Calculated properties

In8Tc(PF6)7F6 [P-1] by HSEsol → unit cell volume 1025 Å³, number of atoms in the cell 64, volume per atom 16.01 Å³
CuLaSr [Cmcm, No. 63] by PBEsol → unit cell volume 393.8 Å³, number of atoms in the cell 12
Co2La2O3S2 [I4/mmm, No. 139] by PET-OMat-S (machine-learned potential) (remark: not the ground state) → unit cell volume (Z = 2) 293.8 Å³
Bi3SbTe6 [R3m] by LDA → unit cell volume (hexagonal axes) 981.1 Å³, number of formula units Z 3
ScCoTe [P42/mmc] by PBEsol → unit cell volume 113.1 Å³, number of atoms in the cell 6, volume per atom 18.84 Å³
AgAuCu10 [C2/m, No. 12] by PBEsol → unit cell volume 294.9 Å³, number of atoms in the cell 24
Au2BaS2 [I41/amd, No. 141] by r2SCAN → unit cell volume (Z = 4) 541.8 Å³
NbPd8 [I4/mmm, No. 139] by PET-OMAD-S (machine-learned potential) → unit cell volume (18 atoms) 264.6 Å³
CoSiSr [P4/nmm, No. 129] by r2SCAN → unit cell volume 137.2 Å³, number of atoms in the cell 6
ordered Mg0.8Cd0.2Se [P3m1, No. 156] by r2SCAN → unit cell volume (20 atoms) 536.2 Å³
CoNi4Pt3 [C2/m] by r2SCAN → unit cell volume 204.0 Å³, number of formula units Z 2
ScGaS3 [P3m1] by r²SCAN+rVV10 → unit cell volume 106.8 Å³, number of formula units Z 1
Tb12P3Se10 [P-1] by r2SCAN → unit cell volume (25 atoms) 615.5 Å³, volume per atom 24.62 Å³
InGeTe3 [P21/m] by LDA → unit cell volume 298.5 Å³, number of formula units Z 2
CoPRh [P4/nmm, No. 129] by r2SCAN → unit cell volume (Z = 2) 70.50 Å³
CoIr5 [P4/mmm, No. 123] by r2SCAN → unit cell volume (6 atoms) 82.13 Å³, volume per atom 13.69 Å³
AsNbP [C2/m, No. 12] by r²SCAN0 → unit cell volume 201.1 Å³, number of formula units Z 4, volume per atom 16.76 Å³
ordered Al2CS0.5Se0.5 [I-4, No. 82] by TM → unit cell volume 250.2 Å³, number of atoms in the cell 16, volume per atom 15.64 Å³
Cs2SiAsP [Ima2] by HSE06 → unit cell volume (Z = 4) 701.7 Å³
VAu3 [Pm-3m] by PBEsol → unit cell volume (Z = 1) 66.37 Å³, volume per atom 16.59 Å³
Bi2ClLaO4 [P4/mmm, No. 123] by r2SCAN → unit cell volume 143.1 Å³, number of formula units Z 1
CoH6KSr [F-43m, No. 216] by r2SCAN → unit cell volume 428.0 Å³, number of formula units Z 4
HgMgSe4Zn2 [I-42m, No. 121] by PBEsol → unit cell volume 396.1 Å³, number of formula units Z 2, volume per atom 24.76 Å³
vanadium(IV) oxide(B) [C2/m, No. 12] by r²SCAN+U → unit cell volume 274.3 Å³, number of atoms in the cell 24, volume per atom 11.43 Å³
BiCl6Rb3 [Fm-3m, No. 225] by PBEsol → unit cell volume (40 atoms) 1497 Å³
As4S30 [P1, No. 1] by r²SCAN+D4 → unit cell volume 960.2 Å³, number of atoms in the cell 34
O4PbSr3 [Pm-3m, No. 221] by PBEsol+U → unit cell volume 135.2 Å³, number of atoms in the cell 8
Sc3AsTe [P4/nmm] by r2SCAN → unit cell volume (10 atoms) 221.5 Å³
SSeSn [I212121, No. 24] by HSE06 → unit cell volume 379.9 Å³, number of formula units Z 4
NaCl-type lanthanum mononitride by LAK → unit cell volume (8 atoms) 153.6 Å³
GaLaSeTe [Pm, No. 6] by BLYP → unit cell volume (8 atoms) 247.5 Å³
lithium dihydrogen arsenate [Fdd2, No. 43] by r²SCAN+rVV10 → unit cell volume 672.0 Å³, number of formula units Z 8